Simulation summary

AgIn5Hf2(BO3)8 [R-3] by r2SCAN => theoretical minimum vertical gap between the valence and conduction bands 2.04 eV
Ta2Ir2SnGe [Pm] by HSE06 => theoretical minimum vertical gap between the valence and conduction bands 1.77 eV, theoretical band gap in the presence of spin-orbit coupling 1.52 eV, theoretical minimum direct band gap with spin-orbit coupling 1.68 eV